Computed values

## C17H12N2 (space group P-1, No. 2)
r²SCAN+rVV10 shifted to the HSE06 gap results
refractive index at 589 nm at 37° to the c axis: 1.55
principal refractive index at 589 nm (33° from b): 1.90
refractive index at 589 nm at 59° to the c axis: 2.40

## Gd3MgAlS7 (space group P6_3, No. 173)
r²SCAN shifted to the HSE06 gap results
ordinary-ray index of refraction at a wavelength of 589 nm: 2.48
refractive index n in the crystallographic c direction at λ = 589 nm: 2.47

## PdTeI2 (space group P-1, No. 2)
r²SCAN+rVV10 shifted to the HSE06 gap results
refractive index at 589 nm in a direction 24° from the a axis: 3.66
principal refractive index at 589 nm (27° from b): 4.32
refractive index at 589 nm at 10° to the c axis: 4.98

## coulsellite (Na3CaMg3AlF14)
r²SCAN shifted to the HSE06 gap results
ordinary-ray index of refraction at a wavelength of 589 nm: 1.37
refractive index n in the crystallographic c direction at λ = 589 nm: 1.38

## Ra2Sc2O5 (space group Pbam)
r²SCAN shifted to the HSE06 gap results
RI at 589 nm (along a): 2.01
refractive index at 589 nm for light polarized along b: 2.03
refractive index n in the crystallographic c direction at λ = 589 nm: 2.03

## YIrH6 (space group R-3m, No. 166)
r²SCAN shifted to the HSE06 gap results
ordinary-ray index of refraction at a wavelength of 589 nm: 2.61
refractive index n in the crystallographic c direction at λ = 589 nm: 2.69

## KCaSbCl6 (space group P312, No. 149)
r²SCAN+rVV10 shifted to the HSE06 gap results
ordinary-ray index of refraction at a wavelength of 589 nm: 1.91
refractive index n in the crystallographic c direction at λ = 589 nm: 1.87

## K2ZrV2O8 (space group P-3, No. 147)
r²SCAN shifted to the HSE06 gap results
ordinary-ray index of refraction at a wavelength of 589 nm: 1.84
refractive index n in the crystallographic c direction at λ = 589 nm: 1.88